DFT results

Crystal	Symmetry	Method	Mean atoms-in-molecules (AIM) charge on Ho [e]	Mean atoms-in-molecules (AIM) charge on Ni [e]	Mean atoms-in-molecules (AIM) charge on Si [e]
Ho3Ni6Si2	Im-3m, #229	r2SCAN	1.39	-0.53	-0.42